When orthorhombic Ac2FeN3 (actinium iron nitride) in Immm is calculated with DFT-r2SCAN, the n-type DOS effective mass is 1.3 m_e, the N_c at room temperature is 3.6e+19 cm^-3, the spacing of the two lowest conduction bands in the spin channel of the CBM is 0.21 eV, the hole effective mass m_p* is 1.2 m_e, the effective hole mass for density of states calculations is 2.8 m_e and the effective density of states at the valence band edge at room temperature is 1.2e+20 cm^-3. When orthorhombic Na2ScF5 (sodium scandium fluoride) in Cmcm is calculated with DFT-r2SCAN, the n-type DOS effective mass is 16 m_e, the N_c at room temperature is 1.5e+21 cm^-3, the energy separation to the next conduction band is 0.00 eV, the hole effective mass m_p* is 8.6 m_e, the effective hole mass for density of states calculations is 9.6 m_e and the effective density of states at the valence band edge at room temperature is 7.5e+20 cm^-3. We ran r2SCAN+U on monoclinic CoMnO4 (cobalt manganese oxide) in C2/c and found that its n-type DOS effective mass is 4.1 m_e, its N_c at room temperature is 2.1e+20 cm^-3, its spacing of the two lowest conduction bands in the spin channel of the CBM is 0.22 eV, its hole effective mass m_p* is 4.8 m_e, its effective hole mass for density of states calculations is 9.1 m_e and its effective density of states at the valence band edge at room temperature is 6.9e+20 cm^-3. We ran r2SCAN+rVV10 on cubic RbNbBr6 (rubidium niobium bromide) in F-43m and found that its n-type DOS effective mass is 5.5 m_e, its N_c at room temperature is 3.3e+20 cm^-3, its energy separation to the next conduction band is 0.00 eV, its hole effective mass m_p* is 1.6 m_e, its effective hole mass for density of states calculations is 6.7 m_e and its effective density of states at the valence band edge at room temperature is 4.3e+20 cm^-3. We ran r2SCAN+U+rVV10 on trigonal Rb3MnGe2Br9 in P-3m1 and found that its n-type DOS effective mass is 0.31 m_e, its N_c at room temperature is 4.4e+18 cm^-3, its spacing of the two lowest conduction bands in the spin channel of the CBM is 0.32 eV, its hole effective mass m_p* is 1.3 m_e, its effective hole mass for density of states calculations is 3.7 m_e and its effective density of states at the valence band edge at room temperature is 1.8e+20 cm^-3. We ran r2SCAN+rVV10 on trigonal ordered CaBr1.5Cl0.5 in P-3m1 and found that its n-type DOS effective mass is 1.9 m_e, its N_c at room temperature is 6.6e+19 cm^-3, its energy separation to the next conduction band is 0.00 eV, its hole effective mass m_p* is 1.4 m_e, its effective hole mass for density of states calculations is 1.8 m_e and its effective density of states at the valence band edge at room temperature is 6e+19 cm^-3. We ran r2SCAN+rVV10 on rhombohedral Na3Sc3USe8 (sodium scandium uranium selenide) in R-3m and found that its n-type DOS effective mass is 7.3 m_e, its N_c at room temperature is 4.9e+20 cm^-3, its spacing of the two lowest conduction bands in the spin channel of the CBM is 0.13 eV, its hole effective mass m_p* is 5.7 m_e, its effective hole mass for density of states calculations is 5.9 m_e and its effective density of states at the valence band edge at room temperature is 3.6e+20 cm^-3. When triclinic ordered CuIn0.75Al0.25Se2 in P1 is calculated with DFT-r2SCAN, the n-type DOS effective mass is 0.066 m_e, the N_c at room temperature is 4.3e+17 cm^-3, the energy separation to the next conduction band is 1.68 eV, the hole effective mass m_p* is 0.91 m_e, the effective hole mass for density of states calculations is 1.4 m_e and the effective density of states at the valence band edge at room temperature is 3.9e+19 cm^-3. When trigonal RbKTeO3 in P-3 is calculated with DFT-r2SCAN, the n-type DOS effective mass is 2.1 m_e, the N_c at room temperature is 7.6e+19 cm^-3, the energy separation to the next conduction band is 0.74 eV, the hole effective mass m_p* is 4.3 m_e, the effective hole mass for density of states calculations is 4.5 m_e and the effective density of states at the valence band edge at room temperature is 2.4e+20 cm^-3. When monoclinic FrKF4 (francium potassium fluoride) in C2/c is calculated with DFT-r2SCAN, the n-type DOS effective mass is 43 m_e, the N_c at room temperature is 7.2e+21 cm^-3, the spacing of the two lowest conduction bands in the spin channel of the CBM is 0.00 eV, the hole effective mass m_p* is 28 m_e, the effective hole mass for density of states calculations is 15 m_e and the effective density of states at the valence band edge at room temperature is 1.5e+21 cm^-3. When MnGa2Se3S in P1 is calculated with DFT-r2SCAN, the n-type DOS effective mass is 0.58 m_e, the N_c at room temperature is 1.1e+19 cm^-3, the spacing of the two lowest conduction bands in the spin channel of the CBM is 0.09 eV, the hole effective mass m_p* is 1.6 m_e, the effective hole mass for density of states calculations is 2.5 m_e and the effective density of states at the valence band edge at room temperature is 9.8e+19 cm^-3. We ran DFT-r2SCAN on orthorhombic CoSbS3 in Pnma and found that its n-type DOS effective mass is 1.8 m_e, its N_c at room temperature is 5.9e+19 cm^-3, its energy separation to the next conduction band is 0.00 eV, its hole effective mass m_p* is 0.74 m_e, its effective hole mass for density of states calculations is 0.76 m_e and its effective density of states at the valence band edge at room temperature is 1.6e+19 cm^-3. When cubic Rb2TcBr6 (rubidium technetium bromide) in Fm-3m is calculated with r2SCAN+rVV10, the n-type DOS effective mass is 2.6 m_e, the N_c at room temperature is 1.1e+20 cm^-3, the spacing of the two lowest conduction bands in the spin channel of the CBM is 0.13 eV, the hole effective mass m_p* is 1.9 m_e, the effective hole mass for density of states calculations is 4.8 m_e and the effective density of states at the valence band edge at room temperature is 2.6e+20 cm^-3. When Li2MgCdBi2 in P-4m2 is calculated with r2SCAN+rVV10, the n-type DOS effective mass is 0.027 m_e, the N_c at room temperature is 1.1e+17 cm^-3, the energy separation to the next conduction band is 0.90 eV, the hole effective mass m_p* is 0.31 m_e, the effective hole mass for density of states calculations is 0.80 m_e and the effective density of states at the valence band edge at room temperature is 1.8e+19 cm^-3. We ran DFT-r2SCAN on hexagonal Tm3CuSiS7 in P6_3 and found that its n-type DOS effective mass is 1.2 m_e, its N_c at room temperature is 3.5e+19 cm^-3, its energy separation to the next conduction band is 0.49 eV, its hole effective mass m_p* is 1.3 m_e, its effective hole mass for density of states calculations is 2.1 m_e and its effective density of states at the valence band edge at room temperature is 7.8e+19 cm^-3. When RbCr3O5 in C2/m is calculated with r2SCAN+U, the n-type DOS effective mass is 5.6 m_e, the N_c at room temperature is 3.3e+20 cm^-3, the spacing of the two lowest conduction bands in the spin channel of the CBM is 0.13 eV, the spin splitting between the conduction band edges is 0.39 eV, the hole effective mass m_p* is 5.8 m_e and the effective hole mass for density of states calculations is 3.7 m_e. When cubic Ce2MnO4 (cerium manganese oxide) in Fd-3m is calculated with r2SCAN+U, the n-type DOS effective mass is 0.55 m_e, the N_c at room temperature is 1e+19 cm^-3, the spacing of the two lowest conduction bands in the spin channel of the CBM is 0.67 eV, the hole effective mass m_p* is 9.7 m_e, the effective hole mass for density of states calculations is 18 m_e and the effective density of states at the valence band edge at room temperature is 1.9e+21 cm^-3. When triclinic K4(H3AsO4)(HSO4)2(SO4) in P-1 is calculated with DFT-r2SCAN, the n-type DOS effective mass is 1.0 m_e, the N_c at room temperature is 2.5e+19 cm^-3, the energy separation to the next conduction band is 0.42 eV, the effective hole mass for density of states calculations is 34 m_e, the effective density of states at the valence band edge at room temperature is 4.9e+21 cm^-3 and the valence-band separation E_v1 − E_v2 is 0.00 eV. When CsEuO2 in P63/mmc is calculated with DFT-r2SCAN, the n-type DOS effective mass is 3.7 m_e, the N_c at room temperature is 1.8e+20 cm^-3, the spacing of the two lowest conduction bands in the spin channel of the CBM is 0.00 eV, the spin splitting between the conduction band edges is 2.19 eV, the hole effective mass m_p* is 2.4 m_e and the effective hole mass for density of states calculations is 4.6 m_e. When orthorhombic LiCaVO4 (lithium calcium vanadium oxide) in Cmcm is calculated with DFT-r2SCAN, the n-type DOS effective mass is 3.5 m_e, the N_c at room temperature is 1.6e+20 cm^-3, the energy separation to the next conduction band is 0.00 eV, the hole effective mass m_p* is 3.2 m_e, the effective hole mass for density of states calculations is 7.3 m_e and the effective density of states at the valence band edge at room temperature is 5e+20 cm^-3. When Chinese purple (BaCuSi2O6) in I4_1/acd is calculated with DFT-r2SCAN, the n-type DOS effective mass is 29 m_e, the N_c at room temperature is 3.9e+21 cm^-3, the spacing of the two lowest conduction bands in the spin channel of the CBM is 0.00 eV, the hole effective mass m_p* is 44 m_e, the effective hole mass for density of states calculations is 25 m_e and the effective density of states at the valence band edge at room temperature is 3.1e+21 cm^-3. When orthorhombic RaCe2VO5 (radium cerium vanadium oxide) in Immm is calculated with r2SCAN+U, the n-type DOS effective mass is 1.3 m_e, the N_c at room temperature is 3.8e+19 cm^-3, the spacing of the two lowest conduction bands in the spin channel of the CBM is 0.25 eV, the hole effective mass m_p* is 8.4 m_e, the effective hole mass for density of states calculations is 9.4 m_e and the effective density of states at the valence band edge at room temperature is 7.2e+20 cm^-3. We ran DFT-r2SCAN on Na4SeO5 in P-1 and found that its n-type DOS effective mass is 0.57 m_e, its N_c at room temperature is 1.1e+19 cm^-3, its energy separation to the next conduction band is 0.99 eV, its hole effective mass m_p* is 49 m_e, its effective hole mass for density of states calculations is 25 m_e and its effective density of states at the valence band edge at room temperature is 3e+21 cm^-3. When rhombohedral Li2ScGaBr6 (lithium scandium gallium bromide) in R3 is calculated with r2SCAN+rVV10, the n-type DOS effective mass is 8.0 m_e, the N_c at room temperature is 5.7e+20 cm^-3, the energy separation to the next conduction band is 0.04 eV, the hole effective mass m_p* is 3.1 m_e, the effective hole mass for density of states calculations is 9.0 m_e and the effective density of states at the valence band edge at room temperature is 6.8e+20 cm^-3.